DFT results

crystal, symmetry, method, result
PbSnTi2O6, P4/mmm, DFT (PBEsol), unit-cell volume 119.7 Å³; number of formula units Z 1
Rb2TlPdCl5, P4/nmm, r2SCAN meta-GGA, unit-cell volume 549.2 Å³; number of formula units Z 2; volume per atom 30.51 Å³
Zr2VN3, Amm2, r2SCAN meta-GGA, unit-cell volume 133.4 Å³; number of atoms in the cell 12
LiCuO2, C2/m, r²SCANh, unit-cell volume (Z = 2) 73.44 Å³